Task: estimate the r2SCAN result for LuNiAs (space group P63/mmc).
Answer: ρ 9.97 g/cm^3, E_hull (compound itself excluded from the hull) 32 meV atom⁻¹, cohesive energy (E_coh) 5.05 eV atom⁻¹ and N(E_F) 0.31 per eV per atom

Task: estimate the PBE result for Lu2Ni3ZnSi4 (space group Ibam).
Answer: ρ 7.79 g/cm^3, E_hull (compound itself excluded from the hull) 46 meV atom⁻¹, cohesive energy (E_coh) 4.87 eV atom⁻¹ and N(E_F) 0.30 per eV per atom

Task: estimate the r2SCAN result for Ba2LaSbO6 (space group Fm-3m).
Answer: ρ 6.44 g/cm^3, E_hull (compound itself excluded from the hull) 9 meV atom⁻¹ and cohesive energy (E_coh) 5.61 eV atom⁻¹

In the lab, Tl2O3 (Ia-3) shows a density of 10.19 g/cm³ and a cohesive energy of 3.12 eV per atom (heats of formation).
Q: What does r2SCAN give for thallium(III) oxide (space group R-3m)?
A: The ρ is 10.25 g/cm^3, the E_hull (compound itself excluded from the hull) is 155 meV atom⁻¹ and the cohesive energy (E_coh) is 3.17 eV atom⁻¹.

Q: What does r2SCAN give for Lu6AgC2Bi (space group Fm-3m)?
A: The ρ is 10.81 g/cm^3, the cohesive energy (E_coh) is 5.22 eV atom⁻¹ and the N(E_F) is 0.21 per eV per atom.

Q: What does r2SCAN give for KIBr2 (space group Pa-3)?
A: The ρ is 3.55 g/cm^3 and the cohesive energy (E_coh) is 2.24 eV atom⁻¹.

Task: estimate the r2SCAN+U+rVV10 result for RbCrCl3 (space group C2/m).
Answer: ρ 3.13 g/cm^3 and E_hull (compound itself excluded from the hull) -8 meV atom⁻¹

Q: What does r2SCAN give for LaTi2Ga4 (space group I4/mmm)?
A: The ρ is 6.47 g/cm^3, the E_hull (compound itself excluded from the hull) is 102 meV atom⁻¹, the cohesive energy (E_coh) is 4.07 eV atom⁻¹ and the N(E_F) is 0.56 per eV per atom.

Experiment gives As2S3 (orpiment, P21/c) a density of 3.49 g/cm³ (specific gravity). Experiment gives As2S3 (phase not stated) a cohesive energy of 3.32 eV per atom (heats of formation).
Q: What does r2SCAN+rVV10 give for As2S3 (space group C2)?
A: The ρ is 3.40 g/cm^3, the E_hull (compound itself excluded from the hull) is 9 meV atom⁻¹ and the cohesive energy (E_coh) is 3.23 eV atom⁻¹.

Task: estimate the r2SCAN+D4 result for ThNF (space group P4/nmm).
Answer: ρ 9.07 g/cm^3

Q: What does r2SCAN give for NiSbTe (space group P2_13)?
A: The ρ is 8.02 g/cm^3, the E_hull (compound itself excluded from the hull) is 38 meV atom⁻¹, the cohesive energy (E_coh) is 3.35 eV atom⁻¹ and the N(E_F) is 0.47 per eV per atom.

Task: estimate the r2SCAN result for Th2Re2Si2C (space group C2/m).
Answer: ρ 11.57 g/cm^3, E_hull (compound itself excluded from the hull) -78 meV atom⁻¹, cohesive energy (E_coh) 6.93 eV atom⁻¹ and N(E_F) 0.27 per eV per atom